Simulation summary

When TiPt3Al in C2/c is calculated with DFT-r2SCAN, the formation energy relative to the convex hull is 38 meV atom⁻¹, the crystal binding energy relative to isolated atoms is 6.06 eV per atom, the electronic density of states at the Fermi level N(EF) is 0.37 per eV per atom, the Sommerfeld constant without mass enhancement is 4.35 mJ/(mol K²), the mass per unit volume is 14.63 g/cm^3 and the formation energy per atom including spin-orbit coupling is -0.972 eV per atom.
When monoclinic Hf₂Ga₂Al₃ intermetallic in C2/m is calculated with DFT-r2SCAN, the formation energy relative to the convex hull is 42 meV atom⁻¹, the crystal binding energy relative to isolated atoms is 4.61 eV per atom, the electronic density of states at the Fermi level N(EF) is 0.26 per eV per atom, the Sommerfeld constant without mass enhancement is 4.27 mJ/(mol K²), the mass per unit volume is 8.02 g/cm^3 and the formation energy per atom including spin-orbit coupling is -0.436 eV per atom.